Calculated properties

Within rigid-ion Morse (force field), monoclinic O8SiZr3 [No. 10] is found to have a unit cell volume (Z = 1) of 139.9 Å³.
tetragonal AuPt2Zn [No. 123] was studied in r2SCAN meta-GGA, where its unit cell volume equals 61.04 Å³ and its number of atoms in the cell equals 4.
Within r²SCAN+rVV10, MoSi2N4 [P63/mmc] is found to have a unit cell volume (Z = 2) of 142.5 Å³.
hexagonal FScTe3Zn2 [No. 187] was studied in DFT (PBEsol), where its unit cell volume (7 atoms) equals 144.4 Å³ and its volume per atom equals 20.63 Å³.
Within r2SCAN meta-GGA, tetragonal AlFeGa2Mn2 [No. 129] is found to have a unit cell volume (12 atoms) of 163.8 Å³.
Within PBE+D3(BJ), orthorhombic ordered W0.5Mo0.5Se1.5Te0.5 [No. 31] is found to have a unit cell volume of 250.1 Å³, a number of atoms in the cell of 12 and a volume per atom of 20.84 Å³.
triclinic Ca3H2N4Sr [No. 1] was studied in DFT (PBEsol), where its unit cell volume equals 151.2 Å³, its number of formula units Z equals 1 and its volume per atom equals 15.12 Å³.
Within PET-OMat-S (machine-learned potential), orthorhombic ordered Cd0.5Zn0.5S0.75Se0.25 [No. 25] is found to have a unit cell volume of 191.1 Å³, a number of atoms in the cell of 8 and a volume per atom of 23.88 Å³.
orthorhombic In2Rh [No. 70] was studied in DFT (PBEsol), where its unit cell volume (Z = 16) equals 922.0 Å³.
trigonal Hf2Se6Zr [No. 164] was studied in DFT (PBE), where its unit cell volume (Z = 1) equals 212.2 Å³.
Within r2SCAN meta-GGA, hexagonal C2In2Ta3 [No. 194] is found to have a unit cell volume (14 atoms) of 217.6 Å³.
tetragonal NW2 [No. 136] was studied in r2SCAN meta-GGA, where its unit cell volume (Z = 2) equals 74.77 Å³ and its volume per atom equals 12.46 Å³.
rhombohedral C3Mo2NTi2 [No. 166] was studied in HSE06 hybrid DFT, where its unit cell volume (hexagonal axes) equals 236.8 Å³ and its number of formula units Z equals 3.
Within r2SCAN meta-GGA, tetragonal MgTe2Zn [No. 115] is found to have a unit cell volume of 124.6 Å³, a number of formula units Z of 1 and a volume per atom of 31.15 Å³.
Within r²SCAN+U, monoclinic F2OV [No. 9] is found to have a unit cell volume of 196.2 Å³ and a number of atoms in the cell of 16.
orthorhombic BCoFe [No. 46] was studied in DFT (PBE), where its unit cell volume (12 atoms) equals 107.3 Å³.
Within DFT (PBEsol), monoclinic Sb2SeSn2Te4 [No. 8] is found to have a unit cell volume of 562.8 Å³, a number of formula units Z of 2 and a volume per atom of 31.27 Å³.
Within HSE06 hybrid DFT, tetragonal ordered Sr0.5Ca0.5Al2Po4 [No. 89] is found to have a unit cell volume (14 atoms) of 491.9 Å³.
Within r2SCAN meta-GGA, cubic CuGaGe [No. 216] is found to have a unit cell volume of 195.5 Å³ and a number of atoms in the cell of 12.
Within r²SCAN+rVV10, monoclinic Ag2Br8Pu [No. 12] is found to have a unit cell volume (22 atoms) of 731.5 Å³ and a volume per atom of 33.25 Å³.
tetragonal CaNb2O6Pb [No. 123] was studied in MACE-MPA-0 (machine-learned potential), where its unit cell volume (Z = 1) equals 134.8 Å³ and its volume per atom equals 13.48 Å³.
orthorhombic Al2Fe3Si4 [No. 63] was studied in r2SCAN meta-GGA, where its unit cell volume (36 atoms) equals 438.5 Å³ and its volume per atom equals 12.18 Å³.
orthorhombic Co4Ni [No. 71] was studied in MEAM (force field), where its unit cell volume (Z = 2) equals 110.2 Å³ and its volume per atom equals 11.02 Å³.
orthorhombic CHf3N3Nb [No. 47] was studied in DFT-LDA, where its unit cell volume (Z = 1) equals 89.16 Å³.